## Cs2CuPdO4 (Amm2, #38)
r2SCAN+U results
occupation n_2p per O atom: 5.0
oxygen 2p band centre (filled states only, Fermi level at zero): -2.90 eV

## Y3MoC3 (Cmcm, #63)
r2SCAN results
EFG Vzz (Mo): 20.7 ×10²¹ V/m²
Mo-site field-gradient asymmetry parameter: 0.81
modulus of the molybdenum nuclear quadrupole coupling e²Qq/h: 11.0 MHz
max. NQR freq. (Mo): 3.00 MHz